* TiNbMoSi5 (#123): PET-OMat-S (machine-learned potential) (remark: doubtful: it relaxed to a cell whose proportions differ from the given one's by over 8%) elastic constant C11 119.5 GPa, elastic constant C12 181.8 GPa, elastic constant C13 118.3 GPa, elastic constant C33 186.2 GPa, elastic constant C44 -1.31 GPa
* Al5Y (#123): MACE-MPA-0 (machine-learned potential) elastic constant C11 69.38 GPa, elastic constant C12 73.92 GPa, elastic constant C13 46.97 GPa, elastic constant C33 128.9 GPa, elastic constant C44 43.51 GPa
* FeAl (#221): BEEF-vdW (remark: in the listed cell's axes, as a mean over any domains of the calculated P4/mmm structure) elastic constant C11 222 GPa, elastic constant C12 89.1 GPa, elastic constant C13 89.1 GPa, elastic constant C33 222 GPa, elastic constant C44 131 GPa, elastic constant C66 131 GPa
* SrPbF6 (#166): PBEsol+U (remark: doubtful: the cell is unstable against strain in DFT) elastic constant C11 59.27 GPa, elastic constant C12 70.18 GPa, elastic constant C13 35.06 GPa, elastic constant C33 123.1 GPa, elastic constant C44 4.85 GPa